{"compound": "Y2CuPdO6", "space_group": "P2_1/c", "method": "DFT (r2SCAN)", "enthalpy of formation [eV/atom]": -2.27}
{"compound": "Mn24Fe5", "space_group": "Fmm2", "method": "DFT (r2SCAN)", "enthalpy of formation [eV/atom]": 0.12}